{"compound": "BeAl4Te7", "space_group": "C2", "method": "r²SCAN", "net magnetic moment [μB per formula unit]": 0.00}
{"compound": "orthorhombic CsP2Si3", "space_group": "Amm2, orthorhombic", "method": "r²SCAN+rVV10", "net magnetic moment [μB per formula unit]": 0.00}
{"compound": "orthorhombic Ge2MgO5", "space_group": "Cmcm, orthorhombic", "method": "r²SCAN", "net magnetic moment [μB per formula unit]": 0.00}
{"compound": "orthorhombic CrTiV", "space_group": "Amm2, orthorhombic", "method": "r²SCAN", "net magnetic moment [μB per formula unit]": 0.00}
{"compound": "spinel GeMg2O4", "method": "r²SCAN", "net magnetic moment [μB per formula unit]": 0.00}
{"compound": "tetragonal Ge2La5OPb", "space_group": "I4/mcm, tetragonal", "method": "r²SCAN", "net magnetic moment [μB per formula unit]": 0.00}
{"compound": "hexagonal CHf2P", "space_group": "P63/mmc, hexagonal", "method": "r²SCAN", "net magnetic moment [μB per formula unit]": 0.00}
{"compound": "orthorhombic AlGa2Rh5", "space_group": "Pbam, orthorhombic", "method": "r²SCAN", "net magnetic moment [μB per formula unit]": 0.00}
{"compound": "hexagonal MnS", "space_group": "P63/mmc, hexagonal", "method": "GGA-PBEsol", "net magnetic moment [μB per formula unit]": 0.00}
{"compound": "orthorhombic BiGd2O2", "space_group": "Fmmm, orthorhombic", "method": "vdW-DF2", "remark": "another spin order may be lower", "net magnetic moment [μB per formula unit]": 13.95}
{"compound": "hexagonal GeMnRu", "space_group": "P63/mmc, hexagonal", "method": "GGA-PBEsol", "remark": "another spin order may be lower", "net magnetic moment [μB per formula unit]": 2.62}
{"compound": "Zr2WO7", "space_group": "Pc", "method": "r²SCAN+rVV10", "net magnetic moment [μB per formula unit]": 0.00}
{"compound": "Sr3SiO", "space_group": "Pnma", "method": "GGA-PBE", "net magnetic moment [μB per formula unit]": 0.00}
{"compound": "rhombohedral HfMgS3", "space_group": "R-3, rhombohedral", "method": "r²SCAN+rVV10", "net magnetic moment [μB per formula unit]": 0.00}
{"compound": "tetragonal Bi4Sc5Se", "space_group": "I4/mmm, tetragonal", "method": "r²SCAN+rVV10", "net magnetic moment [μB per formula unit]": 0.00}
{"compound": "monoclinic CeP2S7Tl2", "space_group": "P21/c, monoclinic", "method": "PBE+D3", "remark": "D3 may have made this false", "net magnetic moment [μB per formula unit]": 0.50}